Formula & Symmetry & Case & Theory & Cell volume per atom [Å^3/atom] \\
\hline
tetragonal Ca2TiO4 & #91 & [001] axis strained uniaxially by +1.5% & PBEsol & 13 \\